Computed values

[r2SCAN meta-GGA] monoclinic Sc4Cr2In3C3 [C2/c]: average Bader charge of Sc = 1.60 e, average Bader charge of Cr = 0.92 e, average Bader charge of In = -0.76 e, average Bader charge of C = -1.98 e